compound, symmetry, method, result
Mg3Ir8B6, Fmmm, DFT (r2SCAN), resistivity–mean free path product along the worst axis 34.0 ×10⁻¹⁶ Ω m²
TiVCAs, P-3m1, DFT (r2SCAN), resistivity–mean free path product along the worst axis 25.1 ×10⁻¹⁶ Ω m²
SrScAs, P4/nmm, r²SCAN+rVV10, resistivity–mean free path product along the worst axis 55.3 ×10⁻¹⁶ Ω m²; transport spin polarization 34 %
Y2Ni, C2/m, DFT (r2SCAN), resistivity–mean free path product along the worst axis 37.1 ×10⁻¹⁶ Ω m²; transport spin polarization 8 %
La4Sb2N, I4/mmm, r²SCAN+rVV10, resistivity–mean free path product along the worst axis 33.9 ×10⁻¹⁶ Ω m²; transport spin polarization 26 %
ScCuBeP2, P3m1, DFT (r2SCAN), resistivity–mean free path product along the worst axis 195 ×10⁻¹⁶ Ω m²
Pd4Pt4Te, I4/mmm, DFT (r2SCAN), resistivity–mean free path product along the worst axis 11.9 ×10⁻¹⁶ Ω m²
Ti2CoIr2CuGa2, P-4m2, DFT (r2SCAN), resistivity–mean free path product along the worst axis 14.6 ×10⁻¹⁶ Ω m²
Au4Zn4Sn, I4/m, DFT (r2SCAN), resistivity–mean free path product along the worst axis 11.0 ×10⁻¹⁶ Ω m²
Ag3In5, P63/mcm, DFT (r2SCAN), resistivity–mean free path product along the worst axis 18.7 ×10⁻¹⁶ Ω m²
YMgAl2, P4/mmm, DFT (r2SCAN), resistivity–mean free path product along the worst axis 17.9 ×10⁻¹⁶ Ω m²
CaMgAgGa2, I-4m2, DFT (r2SCAN), resistivity–mean free path product along the worst axis 13.6 ×10⁻¹⁶ Ω m²
hafnium diantimonide, P4/nmm, DFT (r2SCAN), resistivity–mean free path product along the worst axis 51.5 ×10⁻¹⁶ Ω m²
VRhIr2, Ama2, DFT (r2SCAN), resistivity–mean free path product along the worst axis 13.4 ×10⁻¹⁶ Ω m²
Ca2LaRh2, Immm, DFT (r2SCAN), resistivity–mean free path product along the worst axis 37.0 ×10⁻¹⁶ Ω m²
Th2Pd2In, P4/mbm, DFT (r2SCAN), resistivity–mean free path product along the worst axis 20.5 ×10⁻¹⁶ Ω m²
Mg6Ir5Cu, Cmmm, DFT (r2SCAN), resistivity–mean free path product along the worst axis 13.7 ×10⁻¹⁶ Ω m²
La2PdIn3, Pmm2, DFT (r2SCAN), resistivity–mean free path product along the worst axis 65.3 ×10⁻¹⁶ Ω m²
Hf4AgN2, Cmcm, DFT (r2SCAN), resistivity–mean free path product along the worst axis 32.9 ×10⁻¹⁶ Ω m²
YRuIn5, P4/mmm, DFT (r2SCAN), resistivity–mean free path product along the worst axis 21.2 ×10⁻¹⁶ Ω m²
Ta3RuB7, Cmcm, DFT (r2SCAN), resistivity–mean free path product along the worst axis 20.6 ×10⁻¹⁶ Ω m²
Cu4Zn5, I4/mmm, DFT (r2SCAN), resistivity–mean free path product along the worst axis 8.48 ×10⁻¹⁶ Ω m²
Ni3Sn4, C2/m, DFT (r2SCAN), resistivity–mean free path product along the worst axis 24.7 ×10⁻¹⁶ Ω m²
Pd12Sn3Bi, P4/mmm, DFT (r2SCAN), resistivity–mean free path product along the worst axis 45.7 ×10⁻¹⁶ Ω m²
CaAu2Zn5, Immm, DFT (r2SCAN), resistivity–mean free path product along the worst axis 14.8 ×10⁻¹⁶ Ω m²
TiPtGa2, P4/mmm, DFT (r2SCAN), resistivity–mean free path product along the worst axis 12.1 ×10⁻¹⁶ Ω m²
La3Au9Ga2, Immm, DFT (r2SCAN), resistivity–mean free path product along the worst axis 28.5 ×10⁻¹⁶ Ω m²
Ca3Ag2Zn, Cmmm, DFT (r2SCAN), resistivity–mean free path product along the worst axis 10.9 ×10⁻¹⁶ Ω m²
YbCuSi, P63/mmc, DFT (r2SCAN), resistivity–mean free path product along the worst axis 67.9 ×10⁻¹⁶ Ω m²
MnPd4Al, C2/m, DFT (r2SCAN), resistivity–mean free path product along the worst axis 16.9 ×10⁻¹⁶ Ω m²
Mg2Ir2Al3, C2/m, DFT (r2SCAN), resistivity–mean free path product along the worst axis 23.2 ×10⁻¹⁶ Ω m²
Ru2ZrAl, P4/mmm, DFT (r2SCAN), resistivity–mean free path product along the worst axis 12.7 ×10⁻¹⁶ Ω m²